DFT results

We ran PBEsol on NbCo2B2 in I4/mmm and found that its bulk modulus B is 304 GPa.
When Co2Fe4TeSe5 in Pm is calculated with r2SCAN, the bulk modulus B is 18 GPa.
We ran r2SCAN on Mg5SeS4 in I4/mmm and found that its bulk modulus B is 76 GPa.
When CaF2 in Pnma is calculated with r2SCAN, the bulk modulus B is 85 GPa. As measured, CaF2 (Pnma) has a bulk modulus of 74 GPa (α-PbCl2 type, high-pressure phase, extrapolated to zero pressure).
When CaYNi4P4 in P4/mmm is calculated with r2SCAN, the bulk modulus B is 140 GPa.
We ran r2SCAN on MoCsHP2O9 in P21/c and found that its bulk modulus B is 21 GPa.
When Au3Mg9Ca in C2/m is calculated with r2SCAN, the bulk modulus B is 57 GPa.
When Bi2As2Se3 in R-3m is calculated with r²SCAN+D4, the bulk modulus B is 36 GPa.
We ran r2SCAN on SnTiScN in P63mc and found that its bulk modulus B is 134 GPa.
When Mn6TiSi6 in P6/mmm is calculated with r2SCAN, the bulk modulus B is 172 GPa.
When GaCu3Ca2 in P63/mmc is calculated with r2SCAN, the bulk modulus B is 70 GPa.
When Ta2CuF12 in P-1 is calculated with r²SCAN+rVV10, the bulk modulus B is 25 GPa.
We ran PBEsol on CuRhHfSi2 in I-4m2 and found that its bulk modulus B is 186 GPa.
When Nb2BiO6 in C2/m is calculated with r2SCAN, the bulk modulus B is 126 GPa.
When RhZrSi in Pnma is calculated with r2SCAN, the bulk modulus B is 191 GPa.
When FeB-type HfB in Pnma is calculated with LDA, the bulk modulus B is 213 GPa.